Within r2SCANh, Al₁₅C₈GaS₈ (C2) is found to have a formation energy of -0.71 eV/atom. Al₃Ge₂IrRe₂ (P4mm) was studied in r2SCAN, where its formation energy equals -0.34 eV/atom. Within r2SCAN, Al₄AsO₃ (I4/mmm) is found to have a formation energy of -0.94 eV/atom. Mn6Ga5Al (Cmmm) was studied in r2SCAN, where its formation energy equals -0.25 eV/atom.